Calculated properties

Formula; Symmetry; Method; Result
Ca2MgAu; P4/mmm; r²SCAN; volume of the conventional unit cell (4 atoms) 108.6 Å³
SnGeTe2; R3m; r²SCAN+rVV10; "volume of the unit cell (hexagonal axes) 355.9 Å³; number of formula units Z 3; volume per atom 29.66 Å³"
tetragonal copper indium telluride (CuInTe₂); I4̄2d; PBE+D4; "unit cell volume 487.4 Å³; number of atoms in the cell 16; volume per atom 30.46 Å³"
B2 HgLi; -; GGA-PBEsol; "conventional cell volume 34.41 Å³; number of formula units Z 1"
triclinic C₃H₄O₂Se; P1; r²SCAN+D4; "cell volume V 106.1 Å³; number of formula units Z 1"
Cu3Ni2AgIn2; R3m; HSE; "unit cell volume (hexagonal axes) 345.9 Å³; number of formula units Z 3; volume per atom 14.41 Å³"
tetragonal Ag₂Rh; I4/mmm; PET-OMat-S (machine-learned potential); "unit cell volume 98.72 Å³; number of formula units Z 2"
LiNbMoB6; R3m; r²SCAN; "cell volume V (hexagonal axes, 27 atoms) 233.3 Å³; volume per atom 8.640 Å³"